First-principles data

| Crystal | Symmetry | Case | Theory | Surface formation energy [J/m^2] |
|---|---|---|---|---|
| PtSc2 | Pnma | (001) surface plane, terminated by Sc over Pt | r²SCAN | 1.4 |
| CoNi5 | P-6m2 | (11-20) surface plane, 7.3 Å film | PET-OMat-S (machine-learned potential) | 2.4 |